r2SCAN run on Hf2Co2Ir2GaAl (P-4m2) finished: stiffness matrix element C11 = 324 GPa, stiffness matrix element C12 = 108 GPa, stiffness matrix element C13 = 157 GPa, stiffness matrix element C33 = 276 GPa, stiffness matrix element C44 = 106 GPa, stiffness matrix element C66 = 60.4 GPa
r2SCAN run on Zr2Pd9Bi (#123) finished: stiffness matrix element C11 = 240 GPa, stiffness matrix element C12 = 136 GPa, stiffness matrix element C13 = 126 GPa, stiffness matrix element C33 = 228 GPa, stiffness matrix element C44 = 64.6 GPa, stiffness matrix element C66 = 88.0 GPa